Calculated properties

Pb3ZnSe4 (P4/mmm) / DFT-PBEsol / bulk modulus 51 GPa
anti-Ruddlesden-Popper Ca4Sb2O (I4/mmm) / HSE06 with spin–orbit coupling / undoped Seebeck coefficient with scattering by density of states (900 K) -490 μV/K
Cs$_{5}$SnBi$_{2}$P (Pnma), temperature: 300 / r2SCAN+rVV10 / lattice thermal conductivity along c at 300 K by the Boltzmann equation in r2SCAN 0.25 W/(m K)
FeCo4Sn5 (P4/mmm) / DFT-PBEsol (remark: doubtful: two programs disagree under PBEsol) / largest spin moment on one atom 1.155 μB